{"formula": "Sr7Hf(BO3)6", "sg": "#148", "case": "at 300 K", "xc": "r2SCAN meta-GGA", "κ_L along a [W/(m K)]": 1.0, "κ_lat (b axis) [W/(m K)]": 1.0, "κ_L along c [W/(m K)]": 1.2}